Calculated properties

At the r2SCAN+U level, monoclinic SrCrAs₂O₈ (space group #12) shows a Pugh's ratio B/G of 1.47, a speed of sound (longitudinal) of 5.52 km/s, a sound velocity vT (shear mode) of 3.30 km/s, an average elastic wave velocity vm of 3.65 km/s, a T_Debye of 459 K and an amorphous limit of the lattice thermal conductivity of 1.2 W m⁻¹ K⁻¹.

According to rev-vdW-DF2, O1-NiO2 (space group P-3m1) has a modulus of rigidity (Hill average) of 45.28 GPa, an E_Hill of 112.7 GPa, a stiffness matrix element C11 of 342.9 GPa, a stiffness matrix element C12 of 84.75 GPa and a stiffness matrix element C13 of 21.71 GPa.

At the GGA-PBEsol level, rhombohedral Al₄InAs₄P (space group #160) shows a V/N of 23.3 Å^3/atom.

At the r²SCAN level, rhombohedral CdTl₄O₃ (space group #166) shows a density ρ of 9.70 g/cc, an energy relative to competing phases of 9 meV/atom and a cohesive energy per atom of 3.04 eV/atom.

At the HSE level, the (100) surface of monoclinic NiPd₃Fe₂ (space group #12) (d_slab = 3.9 Å) shows a near-Fermi-level density of states (DOS, window half-width ≈ 0.2 eV) of 0.324 states/eV per atom, a DOS spin polarization near EF of -16.95 % and a maximum atom-resolved spin moment of 3.519 μ_B.

According to HSE, tetragonal WMn₂ZnN₄ (space group #121) has a calculated E_gap of 2.40 eV.

According to r2SCAN+rVV10, orthorhombic CdMg₂TeSe₂ (space group #36) has a highest phonon frequency ω_max of 318 cm-1, an ωLO,max at Γ of 318 cm-1, a mean phonon frequency of 160 cm-1, a Debye temperature from the mean lattice vibrational frequency of 306 K, a largest phonon band gap of 63 cm-1 and a zero-point energy correction of 29.7 meV/atom.

According to r²SCAN, orthorhombic cadmium metaborate (space group #66) has a ΔEf of -2.15 eV/atom.